## Sr-Ag-Sn compound SrAg4Sn (space group #216)
B3LYP results
cell volume: 558.6 Å³
number of atoms in the cell: 24

## AsBiOSr4 (space group #107)
r2SCAN+rVV10 results
cell volume (Z = 2): 412.6 Å³